When Ba vacancy in BaYCuTe2Se (Cmcm) is calculated with r2SCAN+rVV10 with HSE06 band edges, the transition level above valence band (0/-1) is 0.03 eV, the transition level below conduction band (0/-1) is 1.24 eV, the transition level above valence band (-1/-2) is 0.12 eV and the transition level below conduction band (-1/-2) is 1.15 eV.
When O at the Sb position (O_Sb) in Al4InSb5 (Imm2) (Wyckoff position 2b at (0, 0.5, 0.22)) is calculated with r2SCAN+rVV10 with HSE06 band edges, the transition level above valence band (+1/-1) is 0.22 eV and the transition level below conduction band (+1/-1) is 1.38 eV.
We ran r2SCAN+rVV10 with HSE06 band edges on the H interstitial (H_i) in YSbSe3 (P2_1/m) and found that its transition level above valence band (+1/-1) is 0.71 eV and its transition level below conduction band (+1/-1) is 0.63 eV.
When N at the S position (N_S) in BiAgP2S6 (P-1) (2i position, fractional coordinates 0.32, 0.3, 0.03) is calculated with DD-RSH-CAM (remark: further charges may be stable), the transition level above valence band (+1/-1) is 0.14 eV and the transition level below conduction band (+1/-1) is 2.04 eV.
We ran r2SCAN with HSE06 band edges on a Li self-interstitial (Li_i) in SrLi4P2 (R-3m) and found that its transition level above valence band (+1/0) is 1.62 eV and its transition level below conduction band (+1/0) is 0.03 eV.
We ran HSE06 hybrid DFT on Li at the Hg position (Li_Hg) in Hg2AgBS4 (Pmn2_1) and found that its transition level above valence band (+1/-1) is 0.42 eV and its transition level below conduction band (+1/-1) is 1.22 eV.
When a vacancy on the Ta sublattice (V_Ta) in NbTaLi2O6 (R3) is calculated with r2SCAN with HSE06 band edges, the transition level above valence band (+3/+2) is 0.56 eV, the transition level below conduction band (+3/+2) is 4.55 eV, the transition level above valence band (0/-5) is 2.36 eV and the transition level below conduction band (0/-5) is 2.74 eV.
When the N interstitial (N_i) in amorphous Zr–Si–O (16.7 at.% Zr, 16.7 at.% Si and 66.7 at.% O) (arithmetic mean over sites) is calculated with r2SCAN meta-GGA (remark: the same calculation in HSE06 failed its lab check; a learned potential made the glass), the transition level above valence band (+1/0) is 1.63 eV, the transition level above valence band (0/-1) is 2.04 eV, the transition level above valence band (-1/-2) is 3.02 eV, the transition level above valence band (-2/-3) is 2.40 eV, the transition level above valence band (+1/-1) is 1.83 eV and the transition level above valence band (-1/-3) is 2.71 eV.
We ran HSE06 hybrid DFT on interstitial S in BaTb2S4 (Pnma) (remark: 4f levels left out) and found that its transition level above valence band (+2/0) is 0.30 eV, its transition level below conduction band (+2/0) is 2.28 eV, its transition level above valence band (0/-2) is 2.15 eV and its transition level below conduction band (0/-2) is 0.42 eV.
When a C self-interstitial (C_i) in antifluorite beryllium carbide is calculated with HSE06 hybrid DFT, the transition level above valence band (+2/+1) is 0.00 eV, the transition level below conduction band (+2/+1) is 1.91 eV, the transition level above valence band (+1/0) is 0.72 eV, the transition level below conduction band (+1/0) is 1.20 eV, the transition level above valence band (0/-1) is 1.57 eV and the transition level below conduction band (0/-1) is 0.34 eV.
We ran HSE06 hybrid DFT on a vacancy on the Se sublattice (V_Se) in ZnCd2Se2S (Cmc2_1) and found that its transition level above valence band (+2/0) is 1.08 eV and its transition level below conduction band (+2/0) is 0.95 eV.
We ran HSE06 hybrid DFT on the N-P pair (N_Te–P_Te) in cubic zinc telluride (remark: the host may rearrange around N_Te–P_Te(+2)) and found that its transition level above valence band (+2/-2) is 0.36 eV and its transition level below conduction band (+2/-2) is 1.87 eV.
We ran HSE06 hybrid DFT on As vacancy in CuAsO4 (C2/m) (remark: further charges may be stable) and found that its transition level above valence band (+1/0) is 0.83 eV, its transition level below conduction band (+1/0) is 1.32 eV, its transition level above valence band (0/-1) is 1.04 eV, its transition level below conduction band (0/-1) is 1.11 eV, its transition level above valence band (-1/-2) is 1.80 eV and its transition level below conduction band (-1/-2) is 0.35 eV.
When N at the Te position (N_Te) in GaAgTeSe (Cc) is calculated with HSE06 hybrid DFT, the transition level above valence band (0/-1) is 0.03 eV and the transition level below conduction band (0/-1) is 1.26 eV.
We ran r2SCAN+rVV10 with HSE06 band edges on Cr at the Pd position (Cr_Pd) in PdGeS3 (C2/m) (remark: further charges may be stable) and found that its transition level above valence band (+1/0) is 0.24 eV and its transition level below conduction band (+1/0) is 1.99 eV.
We ran HSE06 hybrid DFT on Li on Be's site in Be2GeSiAs4 (I-4) (site 2c at 0 0.5 0.25) and found that its transition level above valence band (0/-1) is 0.04 eV and its transition level below conduction band (0/-1) is 1.21 eV.
When the H interstitial (H_i) in Mg2TeSe (P3m1) is calculated with DD-RSH-CAM, the transition level above valence band (+1/-1) is 1.87 eV and the transition level below conduction band (+1/-1) is 1.51 eV.
When a F self-interstitial (F_i) in SbOF3 (P-1) is calculated with r2SCAN+rVV10 with HSE06 band edges, the transition level above valence band (+1/0) is 1.80 eV, the transition level below conduction band (+1/0) is 3.09 eV, the transition level above valence band (0/-1) is 2.02 eV and the transition level below conduction band (0/-1) is 2.88 eV.
When Zr at the La position (Zr_La) in LaTlGeSe4 (Pbca) is calculated with DD-RSH-CAM, the transition level above valence band (+1/0) is 1.66 eV, the transition level below conduction band (+1/0) is 0.55 eV, the transition level above valence band (0/-1) is 1.89 eV and the transition level below conduction band (0/-1) is 0.32 eV.
When Fe on Ga's site next to interstitial F in wurtzite GaN (P63mc) is calculated with HSE06 hybrid DFT (remark: Fe_Ga–F_i(+1) can rearrange into a lower defect; Fe_Ga–F_i can rearrange into a lower defect), the transition level above valence band (+1/0) is 0.17 eV and the transition level below conduction band (+1/0) is 3.02 eV.
We ran r2SCAN+rVV10 with HSE06 band edges on F on Se's site in Ag2Al2TeSe3 (C2) (site 4c at 0.25 0.27 0.71) and found that its transition level above valence band (+1/-1) is 1.39 eV and its transition level below conduction band (+1/-1) is 0.81 eV.
When Cl at the O position (Cl_O) in cubic antiperovskite K3OI is calculated with r2SCAN+rVV10 with HSE06 band edges (remark: further charges may be stable), the transition level above valence band (+1/0) is 2.30 eV and the transition level below conduction band (+1/0) is 0.08 eV.
We ran PBE0 on C on O's site next to Ca on Zr's site in monoclinic ZrO2 (P21/c) (remark: the host may rearrange around C_O–Ca_Zr(+2)) and found that its transition level above valence band (+4/+2) is 3.19 eV.
When interstitial H in β-Ca2SiO4 (P21/c) is calculated with HSE06 hybrid DFT, the transition level above valence band (+1/-1) is 4.17 eV and the transition level below conduction band (+1/-1) is 2.47 eV.